Simulation summary

PBEsol+DMFT run on orthorhombic Y2NiAg in Amm2, orthorhombic finished: electronic specific heat coefficient = 6.168 mJ/(mol K²)
r2SCAN run on monoclinic La4CoSn2 in P21/m, monoclinic finished: E_hull = 62 meV/atom, cohesion energy = 4.44 eV atom⁻¹, DOS at the Fermi level = 0.51 per eV per atom, Sommerfeld parameter γ from the bare DOS at EF = 8.33 mJ/(mol K²), density = 6.47 g cm⁻³, E_form (SOC) = -0.593 eV atom⁻¹
r2SCAN run on orthorhombic CaAgAs in Pnma, orthorhombic finished: CV at 50 K = 29.4 J/(mol K), CV at 100 K = 54.9 J/(mol K), CV at 200 K = 68.7 J/(mol K), CV at 298 K = 72.0 J/(mol K), CV at 600 K = 74.1 J/(mol K), CV at 1000 K = 74.7 J/(mol K)
r2SCAN+rVV10 run on 40TiO2–17.3Nb2O5–16Ta2O5–26.7HfO2 glass (mol%) (remark: a learned potential made the glass) finished: vibrational entropy at 300 K = 2.32 k_B per atom, E_ZPE = 72.0 meV/atom
r2SCAN run on cubic Ni3ZnC in Pm-3m, cubic finished: E_hull = 108 meV/atom, cohesion energy = 4.65 eV atom⁻¹, DOS at the Fermi level = 0.89 per eV per atom, Sommerfeld parameter γ from the bare DOS at EF = 10.55 mJ/(mol K²), density = 8.10 g cm⁻³
r2SCAN run on tetragonal Ca2Zn3InGa4 in P-4m2, tetragonal finished: E_hull = 29 meV/atom, cohesion energy = 2.63 eV atom⁻¹, DOS at the Fermi level = 0.28 per eV per atom, Sommerfeld parameter γ from the bare DOS at EF = 6.5 mJ/(mol K²), density = 5.63 g cm⁻³
r2SCAN run on tetragonal YPd5Te in P4/mmm, tetragonal finished: E_hull = 14 meV/atom, cohesion energy = 4.48 eV atom⁻¹, DOS at the Fermi level = 0.39 per eV per atom, Sommerfeld parameter γ from the bare DOS at EF = 6.44 mJ/(mol K²), density = 9.69 g cm⁻³, E_form (SOC) = -0.629 eV atom⁻¹
r2SCAN run on tetragonal LuPd5P in P4/mmm, tetragonal finished: E_hull = 0.0 meV/atom, cohesion energy = 4.85 eV atom⁻¹, DOS at the Fermi level = 0.26 per eV per atom, Sommerfeld parameter γ from the bare DOS at EF = 4.34 mJ/(mol K²), density = 11.02 g cm⁻³
PET-MAD, harmonic, at constant volume, on a structure that the potential relaxed and DFT didn't run on orthorhombic LuNbO3 in Pbcm, orthorhombic finished: harmonic phonon heat capacity at 298 K calculated with a machine-learned potential = 97.0 J/(mol K)
r2SCAN+U+rVV10 run on tetragonal K3Cr2Cl7 in I4/mmm, tetragonal finished: E_hull = 26 meV/atom, DOS at the Fermi level = 0.16 per eV per atom, Sommerfeld parameter γ from the bare DOS at EF = 4.4 mJ/(mol K²), density = 2.58 g cm⁻³
r2SCAN run on Ni13In9 with Pt on 5 of 13 Ni sites finished: relative volume change upon formation from the pure elements = -13.0 %, ΔHf = -0.323 eV/atom, energy with respect to the most stable combination of other phases = 0.062 eV/atom
PBEsol+DMFT run on orthorhombic Co4Ni in Immm, orthorhombic, -1% biaxial strain in the (100) plane finished: electronic specific heat coefficient = 63.65 mJ/(mol K²)
r2SCAN run on tetragonal La2Ru in P42/mnm, tetragonal finished: E_hull = 36 meV/atom, cohesion energy = 5.00 eV atom⁻¹, DOS at the Fermi level = 0.39 per eV per atom, Sommerfeld parameter γ from the bare DOS at EF = 2.76 mJ/(mol K²), density = 6.54 g cm⁻³
r2SCAN run on hexagonal La2Ir12P7 in P-6, hexagonal finished: E_hull = 78 meV/atom, cohesion energy = 6.26 eV atom⁻¹, DOS at the Fermi level = 0.55 per eV per atom, Sommerfeld parameter γ from the bare DOS at EF = 27.1 mJ/(mol K²), density = 14.49 g cm⁻³, E_form (SOC) = -0.652 eV atom⁻¹
r2SCAN+rVV10 run on As30Se50Te20 glass (remark: a learned potential made the glass) finished: vibrational entropy at 300 K = 5.33 k_B per atom, E_ZPE = 23.7 meV/atom
r2SCAN run on ScCuAgZn in F-43m finished: E_hull = 87 meV/atom, cohesion energy = 3.27 eV atom⁻¹, DOS at the Fermi level = 0.57 per eV per atom, Sommerfeld parameter γ from the bare DOS at EF = 5.36 mJ/(mol K²), density = 7.32 g cm⁻³
PBEsol+DMFT run on HfMoS3Te in P3m1, -0.8% biaxial strain in the (0001) plane finished: electronic specific heat coefficient = 4.896 mJ/(mol K²)
r2SCAN run on triclinic CuTiO3 in P-1, triclinic finished: lattice vibrational entropy at 50 K = 4.0 J/(mol K), lattice vibrational entropy at 100 K = 19.0 J/(mol K), lattice vibrational entropy at 200 K = 56.5 J/(mol K), lattice vibrational entropy at 298 K = 90.5 J/(mol K), lattice vibrational entropy at 600 K = 165.0 J/(mol K), lattice vibrational entropy at 1000 K = 225.5 J/(mol K)
PET-OMAD-S (machine-learned potential) run on cubic Sc3InO in Pm-3m, cubic finished: softest optical mode frequency at q = 0 (negative if unstable) = 152.8 1/cm, orientation-averaged linear thermal expansion coefficient αL(300 K) = 10.85 10⁻⁶/K, heat-capacity-weighted average of the mode Grüneisen parameters at 300 K = 1.506, constant-pressure heat capacity (Cp) at 300 K = 112.25 J/(mol K), entropy S at T = 298.15 K = 133.80 J/(mol K)
PBEsol+DMFT run on hexagonal close-packed Ni, (10-11) face, 7.5 Å film finished: electronic specific heat coefficient = 33.00 mJ/(mol K²)
PBEsol+DMFT run on rhombohedral Y3Ni3Zn2N2 in R-3m, rhombohedral finished: electronic specific heat coefficient = 12.27 mJ/(mol K²)
r2SCAN run on CoGaGe in F-43m finished: softest optical mode frequency at q = 0 (negative if unstable) = 179.0 1/cm, orientation-averaged linear thermal expansion coefficient αL(300 K) = 12.93 10⁻⁶/K, heat-capacity-weighted average of the mode Grüneisen parameters at 300 K = 1.992, constant-pressure heat capacity (Cp) at 300 K = 73.59 J/(mol K), entropy S at T = 298.15 K = 102.09 J/(mol K)
r2SCAN run on ScMn2Pt9 in P4/mmm finished: E_hull = 5 meV/atom, cohesion energy = 5.84 eV atom⁻¹, DOS at the Fermi level = 0.76 per eV per atom, Sommerfeld parameter γ from the bare DOS at EF = 21.6 mJ/(mol K²), density = 17.37 g cm⁻³, E_form (SOC) = -0.686 eV atom⁻¹
PBEsol run on orthorhombic ordered Ga0.5Al0.5As in Pmm2, orthorhombic finished: softest optical mode frequency at q = 0 (negative if unstable) = 60.25 1/cm, orientation-averaged linear thermal expansion coefficient αL(300 K) = 4.572 10⁻⁶/K, heat-capacity-weighted average of the mode Grüneisen parameters at 300 K = 0.590, constant-pressure heat capacity (Cp) at 300 K = 45.42 J/(mol K), entropy S at T = 298.15 K = 61.48 J/(mol K)